formula  symmetry  method  remark  ratio of bulk modulus to shear modulus  longitudinal speed of sound [km/s]  transverse sound velocity [km/s]  mean sound velocity vm [km/s]  Debye temperature (ΘD) [K]  minimum lattice thermal conductivity [W/(m K)]
Rb2NaPuBr6  P21/c  r²SCAN+rVV10  -  2.65  2.51  1.26  1.41  129  0.26
Sr3Pd2Ge4  C2/m  r2SCAN meta-GGA  metallic, and in good metals electrons carry most of the heat  1.97  4.25  2.34  2.61  267  0.59